Task: estimate the r2SCAN result for Ni2FeO4 (Fd-3m, no. 227).
Answer: magnetic moment 2.00 μB per formula unit

Q: What does r2SCAN give for Li2SrCaN2 (P4mm, no. 99)?
A: The net moment is 0.00 μB per formula unit.